formula	space group	functional	calculated excess of the optical onset over the energy gap [eV]	energy at which direct absorption first reaches 10 per micrometre [eV]	589 nm absorption coefficient due to k-conserving transitions [per μm]	ideal PCE at 0.5 μm absorber thickness (direct transitions only) [%]
rhombohedral PaOSeCl	R3m, no. 160	r2SCAN+rVV10 shifted to the HSE06 gap	0.25	2.47	0.00	12.4